DFT results

Pt3SeS5 (Cm) | PET-OMat-S+D3(BJ) (machine-learned potential) (remark: doubtful: it relaxed to a cell whose proportions differ from the given one's by over 8%) | enthalpy of formation -0.47 eV atom⁻¹
PtNi2Si4 (R-3m) | GGA-PBEsol | enthalpy of formation -0.56 eV atom⁻¹
SnV3O9 (Cc) | r2SCAN+U | enthalpy of formation -2.22 eV atom⁻¹
YMgPt4Al2 (R-3m) | r²SCAN | enthalpy of formation -1.09 eV atom⁻¹
La10Ga3As3 (P-62m) | r²SCAN | enthalpy of formation -0.89 eV atom⁻¹
orthorhombic Fe3B (Pnma) | r²SCAN | enthalpy of formation -0.16 eV atom⁻¹
ScTlGeCl6 (P312) | PET-MAD-S 1.6 (machine-learned potential) | enthalpy of formation -1.67 eV atom⁻¹
SnSeTe (I212121) | r²SCAN | enthalpy of formation -0.26 eV atom⁻¹
La5Zn3 (P63/mcm) | OFR2 (remark: doubtful: it includes the strain energy of another functional's geometry) | enthalpy of formation -0.18 eV atom⁻¹
NbAsS5 (C2/m) | r2SCAN+rVV10 | enthalpy of formation -0.48 eV atom⁻¹
CrFe2Pd8 (C2/m) | r²SCAN | enthalpy of formation -0.15 eV atom⁻¹
Au2AgGa2 (P-3m1) | LAK (remark: doubtful: it includes the strain energy of another functional's geometry) | enthalpy of formation -0.09 eV atom⁻¹
CsRbS (F-43m) | GGA-PBEsol | enthalpy of formation -1.04 eV atom⁻¹
rock-salt PbSe (Fm-3m) | PBE0 | enthalpy of formation -0.62 eV atom⁻¹; vs experiment: formation enthalpy -102.9 kJ/mol (298 K)
Rb2CuPdF6 (I4/mmm) | r2SCAN+U | enthalpy of formation -2.27 eV atom⁻¹
HfPdNiGa (F-43m) | HSE (remark: doubtful: it includes the strain energy of another functional's geometry) | enthalpy of formation -0.71 eV atom⁻¹